Cs3PdO2 (space group P42/mnm) (gap: HSE06, wavelength: 589, thickness: 500) was studied in r2SCAN with independent particles and HSE06's gap, where absorption reaches 1 per μm (remark: by direct transitions alone, 1.78 eV above the indirect gap), where its photon energy at which the absorption coefficient reaches 1 μm⁻¹ equals 3.29 eV.

Within r2SCAN with independent particles and HSE06's gap, where absorption reaches 1 per μm, LuAlO3 (space group Pnma) is found to have a photon energy at which the absorption coefficient reaches 1 μm⁻¹ of 7.78 eV.

NaPrS2 (space group P4/mmm) was studied in r2SCAN+rVV10 with independent particles and HSE06's gap, where absorption reaches 1 per μm (remark: 1.49 eV above the gap), where its photon energy at which the absorption coefficient reaches 1 μm⁻¹ equals 2.62 eV.

Within r2SCAN+U with independent particles and HSE06's gap, where absorption reaches 1 per μm, CuMnVO4 (space group Cmcm) (gap: HSE06, wavelength: 589, thickness: 500) (remark: by direct transitions alone, 0.10 eV above the indirect gap) is found to have a photon energy at which the absorption coefficient reaches 1 μm⁻¹ of 2.52 eV.

Within r2SCAN with independent particles and HSE06's gap, where absorption reaches 1 per μm, orthorhombic perovskite CaHfO3 is found to have a photon energy at which the absorption coefficient reaches 1 μm⁻¹ of 6.28 eV.

Mo2O5 (space group C2/c) (gap: HSE06, wavelength: 193, thickness: 500) was studied in r2SCAN+U with independent particles and HSE06's gap, where absorption reaches 1 per μm (remark: by direct transitions alone, 0.13 eV above the indirect gap), where its photon energy at which the absorption coefficient reaches 1 μm⁻¹ equals 1.16 eV.

Within r2SCAN+U with independent particles and r2SCAN+U's gap, where absorption reaches 1 per μm, Cu2CoSiO5 (space group C2/m) is found to have a photon energy at which the absorption coefficient reaches 1 μm⁻¹ of 2.07 eV.

Within an independent-particle absorption spectrum (r2SCAN+rVV10, shifted to HSE06's gap), RbGa3S5 (space group P21/c) is found to have a photon energy at which the absorption coefficient reaches 1 μm⁻¹ of 4.19 eV, an independent-particle birefringence Δn in the long-wavelength limit of 0.063, a polarization anisotropy of the absorption onset of 0.14 eV, a zero-frequency IPA refractive index n(0) of 2.14, an ε∞ (IPA) of 4.58 and a computed offset of the absorption edge above Eg of 0.24 eV.

Na5AsSe4Br2 (space group Amm2) (gap: G0W0, wavelength: 589, thickness: 500) was studied in r2SCAN with independent particles and G0W0's gap, where absorption reaches 1 per μm (remark: 0.50 eV above the gap), where its photon energy at which the absorption coefficient reaches 1 μm⁻¹ equals 3.65 eV.

Within r2SCAN+U with independent particles and r2SCAN+U's gap, where absorption reaches 1 per μm, FeCrO3 (space group R3c) is found to have a photon energy at which the absorption coefficient reaches 1 μm⁻¹ of 2.26 eV.

Within an independent-particle absorption spectrum (r2SCAN, shifted to HSE06's gap), La3RhO7 (space group Cmcm) (remark: by direct transitions alone, 0.26 eV above the indirect gap) is found to have a photon energy at which the absorption coefficient reaches 1 μm⁻¹ of 1.25 eV.

Within r2SCAN with independent particles and r2SCANh's gap, where absorption reaches 1 per μm, YAsTe (space group Pnma) (gap: own, wavelength: 589, thickness: 500) is found to have a photon energy at which the absorption coefficient reaches 1 μm⁻¹ of 0.69 eV.

Within r2SCAN+rVV10 with independent particles and HSE06's gap, where absorption reaches 1 per μm, Li2BeSiS4 (space group I-4) (remark: 0.82 eV above the gap) is found to have a photon energy at which the absorption coefficient reaches 1 μm⁻¹ of 5.01 eV.

Within an independent-particle absorption spectrum (r2SCAN, shifted to HSE06's gap), SrCaSi (space group Pnma) is found to have a photon energy at which the absorption coefficient reaches 1 μm⁻¹ of 0.85 eV, an independent-particle birefringence Δn in the long-wavelength limit of 0.019, a polarization anisotropy of the absorption onset of 0.76 eV, a zero-frequency IPA refractive index n(0) of 3.52, an ε∞ (IPA) of 12.36 and a photovoltaic efficiency limit for an absorber thickness of 50 nm of 14.3 %.